DFT results

[r²SCAN+rVV10] triclinic C12H28O4P2Se4 (space group No. 2): calculated smallest direct gap = 2.57 eV
[r2SCAN] rhombohedral Ta2W4Mo (space group No. 166): average interband ε₂ between 800 and 2500 nm = 39
[r2SCAN] monoclinic Y4GePS2 (space group No. 10): ΔH_f = -1.93 eV/atom
[r2SCAN] rhombohedral hafnium disulfide (space group No. 166): Frohlich parameter (hole) = 1.8, electron Fröhlich coupling constant = 1.4
[r²SCAN+U+rVV10] monoclinic V(BF4)2 (space group No. 12): bulk modulus = 22 GPa
[HSE06] indium phosphide, Cd-Cd pair (Cd(In)–Cd(In)) (remark: the host may rearrange around Cd_In–Cd_In(0)): pairing energy for neutral pair from neutral constituents (energy released on pairing) = 0.05 eV
[r2SCAN] tetragonal Li2Mg22N7F25 (space group No. 123): bulk modulus = 110 GPa
[r2SCAN] hexagonal MgInGe (space group No. 189): DOS at the Fermi level = 0.30 per eV per atom
[HSE06] tetragonal Cu2MgO4 (space group No. 141): clamped-ion dielectric permittivity ε(∞) = 4.88, refractive index n = 2.21, birefringence = 0.761, sub-gap reflectivity R = 0.142, electronic dipole polarizability = 10.6 Å³ per formula unit
[HSE06] trigonal SnTa3Se6Te2 (space group No. 156), 4.5 GPa: calculated bandgap = 0.00 eV
[r2SCAN] tetragonal TiSnO4 (space group No. 109): zz component of the Ti electric-field-gradient tensor in its principal axis system = -2.70 ×10²¹ V/m², (V_xx − V_yy)/V_zz at the Ti site = 0.27, modulus of the titanium nuclear quadrupole coupling e²Qq/h = 16.1 MHz, highest NQR transition frequency for Ti = 3.43 MHz, zz component of the Sn electric-field-gradient tensor in its principal axis system = 5.92 ×10²¹ V/m², (V_xx − V_yy)/V_zz at the Sn site = 0.18
[r²SCAN with HSE06 band edges] orthorhombic Ba5Si2N6 (space group No. 19), Si on the N site (Si(N)), 4a position with (x, y, z) = (0.14, 0.56, 0.56) (remark: further charges may be stable): number of unpaired electrons (q = +3) = 2, number of unpaired electrons (q = +2) = 1, number of unpaired electrons (q = +1) = 0.00, number of unpaired electrons (q = -1) = 0.00
[r²SCAN+rVV10] KTaO3(110) [Pm-3m] covered by BeTe(110) [F-43m]: W_sep = 1.30 J/m2, shortest nearest-neighbour distance across the interface = 1.58 angstrom, interface dipole potential step ΔV = 1.55 eV
[r2SCAN] CsBr2F11 (space group I4/mcm): electron density-of-states effective mass = 5.8 m_0, N_c at 300 K = 3.5e+20 cm⁻³, splitting between the lowest and second-lowest conduction bands = 0.03 eV, hole effective mass m_p* = 14 m_0, hole DOS effective mass = 13 m_0, effective density of states in the valence band at 300 K = 1.2e+21 cm⁻³
[r2SCAN] tetragonal aluminum tantalate (space group No. 88): calculated bandgap = 4.13 eV
[r2SCAN] tetragonal MgIn4Ga4 (space group No. 139): DOS at the Fermi level = 0.36 per eV per atom